Crystal	Symmetry	System	Theory	Remark	Result
Co4 Ga3 Mo1	I4/mmm, No. 139	-	PBEsol+DMFT	-	largest lasting moment of a d shell in the paramagnet 0.439 μB; largest instantaneous moment of a d shell 1.720 μB; mass enhancement of the quasiparticles 1.772
As1 In1 Se1 Zn1	R3m, No. 160	+1.5% biaxial strain parallel to (0001)	DFT-HSE06	-	calculated smallest direct gap 1.028 eV; median energy of the optical transitions 5.121 eV; energy relative to the unstrained cell 4.315 meV/atom; mean in-plane stress, positive in tension 1.780 GPa
Fe1 Ga2 Zr6	P-62m, No. 189	-	r2SCAN, with independent particles	-	film's extinction coefficient k at 248 nm 2.55; film's refractive index n at 248 nm 2.01
BaTi2Sb2	I4/mmm	double counting: fixed, bands: r2scan, kelvin: 600	r2SCAN+DMFT at 600 K with a fixed double counting	-	magnetic ions' share of the states at the poorer edge of the gap by DMFT, taken as 0 if there is no gap or a wide band sets it 0.00 %
B12 C2 Mg1	Imma, No. 74	-	DFT-r2SCAN	-	mean Bader charge (Mg) 1.74 e; mean Bader charge (B) 0.16 e; mean Bader charge (C) -1.81 e
Mn2ZrSe4	P4122	-	DFT-r2SCAN	-	mean Bader charge (Mn) 1.18 e; mean Bader charge (Zr) 2.09 e; mean Bader charge (Se) -1.11 e
Ru1 Sn1 Ti1	Pnma, No. 62	-	DFT-r2SCAN	-	electrons per atom (filled shells, Ti 3d) 2.9; band centre from the Fermi level (filled shells, Ti 3d) -2.02 eV; electrons per atom (filled shells, Ru 4d) 7.6; band centre from the Fermi level (filled shells, Ru 4d) -2.52 eV; electrons per atom (filled shells, Sn 5s) 1.3; band centre from the Fermi level (filled shells, Sn 5s) -8.55 eV
K2SI3Br3	Fmm2	+1.6% biaxial strain in the (001) plane	DFT-r2SCAN	-	volume 36 Å³/atom
Cl8 Mn1 Na2 Np1	P2/m, No. 10	-	r2SCAN+U	-	other spins edge below the valence band top 0.83 eV; other spins edge above the conduction band bottom 0.75 eV
FeSbO2F2	C2/c	-	r2SCAN+U	-	distance to the next valence band of its spin 0.10 eV
Al2 In1 Sb3	Cc, No. 9	-	r2SCAN and r2SCAN+rVV10	-	electronic permittivity 11.3; ionic permittivity 1.59; refractive index 3.36; birefringence 0.024; reflectance below the gap 0.293; electronic polarisability 34.2 Å³ per formula unit
Hf1 O3 Zn1	R3c, No. 161	+1.5% strain along [1-100], no Poisson relaxation	DFT-HSE06	-	calculated smallest direct gap 5.248 eV
lead niobate	R3, No. 146	-	DFT-r2SCAN	-	mean Bader charge (Pb) 1.47 e; mean Bader charge (Nb) 2.87 e; mean Bader charge (O) -1.20 e
Na2Cm2Ti3O10	I4/mmm, No. 139	-	DFT-r2SCAN	-	net moment 0.00 μB per formula unit
Cl2 Cr1 O2 Sr2	I4/mmm, No. 139	-	DFT-PBEsol	not the ground state	elastic constant C33 72.21 GPa; elastic constant C44 27.34 GPa; largest spin moment on one atom 3.034 μB; Poisson's ratio (Hill average) 0.248; longitudinal speed of sound in a polycrystal 5.210 km/s; transverse speed of sound in a polycrystal 3.015 km/s
Cr1 Hf3 Se8	R-3m, No. 166	T = 600 K	r2SCAN+rVV10	metallic, and in good metals electrons carry most of the heat; the lattice part leaves out scattering by electrons, so may be too high	lattice thermal conductivity (a) 3.5 W/(m K); lattice thermal conductivity (b) 3.5 W/(m K); lattice thermal conductivity (c) 0.75 W/(m K)
Al12 W1	Im-3, No. 204	point defect Hg_Al, 1 in every 24 substituted	DFT-HSE06	-	density of states within about 0.4 eV of the Fermi level 0.306 states/eV per atom
La2V3Ge4	P21/c	-	DFT-r2SCAN	-	largest spin moment within a sphere 1.98 μB; best other order less best altermagnet -22 meV per magnetic atom
Au3 Hf2 Na1 O6	C2/m, No. 12	-	DFT-r2SCAN	-	net moment 0.0 μB/atom
C12H33F12N6NaO12Si2	P-1, No. 2	-	r2SCAN+rVV10	-	elastic constant (C11) 49.9 GPa; elastic constant (C12) 28.2 GPa; elastic constant (C13) 17.1 GPa; elastic constant (C22) 57.5 GPa; elastic constant (C23) 25.3 GPa; elastic constant (C33) 39.6 GPa
C9H11ClFNPd	P-1, No. 2	-	r2SCAN+rVV10	-	electrons per atom (filled shells, N 2p) 3.1; band centre from the valence band top (filled shells, N 2p) -5.41 eV; electrons per atom (filled shells, H 1s) 0.7; band centre from the valence band top (filled shells, H 1s) -5.76 eV; electrons per atom (filled shells, Pd 4d) 8.9; band centre from the valence band top (filled shells, Pd 4d) -1.47 eV
Ba1 Ni2 Zn3	Cmcm, No. 63	-	DFT-r2SCAN	-	states at the Fermi level 0.52 per eV per atom
Pd2 Sn3 Sr3(010) surface	C2/m, No. 12	7.0-Å-thick slab	DFT-PBEsol	-	work function 3.6 eV
wurtzite zinc monoselenide	P63mc, No. 186	point defect Cu_Zn	the study of a defect (r2SCAN, against HSE06's band edges, with one trapped carrier's self-interaction removed)	-	defect's formation energy in mid-gap, under the growth that favours it 0.13 eV